Computed values

kyanite (Al2O5Si), neutral Al-site vacancy (site 3 of 4), 32-atom simulation cell by PBE => average outward displacement of the defect's nearest neighbors 0.164 Å, displacement d_max of the most displaced host atom 0.212 Å